Computed values

According to DFT (r2SCAN), SrCuP2O7 [P21/c] (at 600 K) has a lattice contribution to the thermal conductivity along a within one grain of size 100 nm of 1.1 W m⁻¹ K⁻¹, a κ_L ∥ b (within one 100 nm grain) of 1.6 W m⁻¹ K⁻¹ and a phonon thermal conductivity in the c direction inside one 100 nm grain of 1.5 W m⁻¹ K⁻¹.
According to DFT (r2SCAN), Gd₂CuO₄ [Cmce, orthorhombic] (evaluated at temperature T = 300 K) has a lattice contribution to the thermal conductivity along a within one grain of size 100 nm of 3.9 W m⁻¹ K⁻¹, a κ_L ∥ b (within one 100 nm grain) of 5.5 W m⁻¹ K⁻¹ and a phonon thermal conductivity in the c direction inside one 100 nm grain of 6.3 W m⁻¹ K⁻¹.